Simulation summary

| Crystal | Space group | Case | Theory | Result |
|---|---|---|---|---|
| D022 Al3Ti | I4/mmm | +1.6% uniaxial strain along [001] | r²SCAN | lowest optical phonon frequency at Γ (imaginary shown as negative) 199.3 cm^-1 |
| cubic PtRu2W | Fm-3m | - | GGA-PBEsol | lowest optical phonon frequency at Γ (imaginary shown as negative) 112.2 cm^-1 |
| rhombohedral InBPSb | R3m | - | PET-MAD-S 1.6 (machine-learned potential) | lowest optical phonon frequency at Γ (imaginary shown as negative) 74.72 cm^-1 |
| rhombohedral ZrFe2SrO6 | R32 | - | rigid-ion Morse (force field) | lowest optical phonon frequency at Γ (imaginary shown as negative) -237.9 cm^-1 |
| antifluorite Li2Te | - | - | GGA-PBEsol | lowest optical phonon frequency at Γ (imaginary shown as negative) 260.8 cm^-1; mean κ_lat (T = 300 K) 8.534 W/(m K); Tr(κL)/3 at 300 K with zero isotopic mass variance 9.253 W/(m K) |
| tetragonal Cd3V | I4/mmm | - | GGA-PBEsol | lowest optical phonon frequency at Γ (imaginary shown as negative) 94.44 cm^-1 |
| AlB2-type TiB2 | P6/mmm | +2.4% uniaxial strain along [1-100], other dimensions held | PET-MAD-S 1.6 (machine-learned potential) | lowest optical phonon frequency at Γ (imaginary shown as negative) 463.2 cm^-1 |
| tetragonal TiPtRuNb | P4mm | - | PET-MAD-S 1.6 (machine-learned potential) | lowest optical phonon frequency at Γ (imaginary shown as negative) 84.19 cm^-1 |